DFT results

When lithium thioethoxide in P2<sub>1</sub>/c, No. 14 is calculated with r2SCAN+rVV10, the density of states effective mass of holes is 10 m₀, the 300 K effective density of valence-band states N<sub>V</sub> is 8.4e+20 cm^-3 and the VB1–VB2 splitting is 0.00 eV.

When C<sub>12</sub>H<sub>8</sub>CdN<sub>8</sub>S<sub>2</sub> in P-1, No. 2 is calculated with r2SCAN+rVV10, the density of states effective mass of holes is 3.3 m₀, the 300 K effective density of valence-band states N<sub>V</sub> is 1.5e+20 cm^-3 and the VB1–VB2 splitting is 0.19 eV.

When InAsSe in Pnma, No. 62 is calculated with r2SCAN+rVV10, the density of states effective mass of holes is 1.1 m₀, the 300 K effective density of valence-band states N<sub>V</sub> is 2.9e+19 cm^-3 and the VB1–VB2 splitting is 0.00 eV.

When Bi<sub>2</sub>GaS<sub>4</sub>Cl in C2/m, No. 12 is calculated with r2SCAN+rVV10, the density of states effective mass of holes is 1.2 m₀, the 300 K effective density of valence-band states N<sub>V</sub> is 3.4e+19 cm^-3 and the VB1–VB2 splitting is 0.19 eV.